Calculated properties

Al2B4PAs5 (Cm, #8), neutral Al vacancy (VAl) (next to 2 As and 2 P), 36-atom supercell, elemental reference states | r2SCAN+D3(BJ) | defect formation energy 1.51 eV
ordered GaSe0.5S0.5 (R3m, #160), neutral S vacancy (VS), 28-atom supercell, elemental reference states | PET-OMat-S+D3(BJ) (machine-learned potential) | defect formation energy 3.14 eV